{"compound": "Sn₂SeS₃", "space_group": "No. 8", "method": "r2SCAN+rVV10", "isochoric heat capacity (50 K) [J/(mol K)]": 36.6, "isochoric heat capacity (100 K) [J/(mol K)]": 83.4, "isochoric heat capacity (200 K) [J/(mol K)]": 125.4, "isochoric heat capacity (298 K) [J/(mol K)]": 138.0, "isochoric heat capacity (600 K) [J/(mol K)]": 146.4, "isochoric heat capacity (1000 K) [J/(mol K)]": 148.8}
{"compound": "NbSeS", "space_group": "No. 160", "system": "m/n superlattice, m = 1, n = 1", "method": "PBEsol+DMFT", "electronic heat capacity coefficient γ [mJ/(mol K²)]": 5.577}